First-principles data

Os2La10I15 (space group No. 2), Os-189 Mossbauer data / r²SCAN+rVV10 / Os isomer shift relative to a ¹⁸⁹Ir source -3.13 mm/s
OsGdLi4O6 (space group No. 5), Os-189 Mossbauer data / DFT-r2SCAN / Os isomer shift relative to a ¹⁸⁹Ir source -0.08 mm/s
OsK4O4 (space group No. 87), Os-189 Mossbauer data / DFT-r2SCAN / Os isomer shift relative to a ¹⁸⁹Ir source -1.89 mm/s